Computed values

* cubic RuMgScH6 (#216), spin-orbit: if heavy: linear response in r²SCAN dimensionless e-ph coupling constant 1.46